First-principles data

Boltzmann equation in PET-MAD, on a structure that the potential relaxed and DFT didn't gives Cu<sub>2</sub>CdSnSeS<sub>3</sub> in Cm (temperature: 300) a relative coherence contribution to the lattice thermal conductivity at room temperature (BTE, machine-learned potential) of 2.63 %, a relative contribution of four-phonon processes to the scattering of heat-carrying modes at room temperature, from the Boltzmann transport equation with a machine-learned potential of 20.2 %, a cutoff MFP giving half of the total lattice thermal conductivity at room temperature by the BTE with a machine-learned force field of 103.5 nm, a κ<sub>ph</sub>(300 K) along a from Boltzmann transport with a machine-learned force field of 4.68 W m⁻¹ K⁻¹, a lattice contribution to the thermal conductivity along b at room temperature (Boltzmann transport, ML interatomic potential) of 3.85 W m⁻¹ K⁻¹ and a MLIP-based BTE lattice thermal conductivity along c at room temperature of 4.21 W m⁻¹ K⁻¹.